Calculated properties

Within PBEsol, TaCs2OBrF4 (space group #107) is found to have a unit cell volume (18 atoms) of 462.5 Å³ and a volume per atom of 25.69 Å³. LiTiHAs2O8 (space group #7) was studied in r2SCAN+U, where its unit cell volume equals 303.2 Å³ and its number of atoms in the cell equals 26. Within LAK, Au2CuAl (space group P4/mmm) is found to have a unit cell volume (4 atoms) of 63.99 Å³ and a volume per atom of 16.00 Å³. PbHfSrBaO6 (space group #25) was studied in PBEsol, where its unit cell volume (Z = 1) equals 147.1 Å³.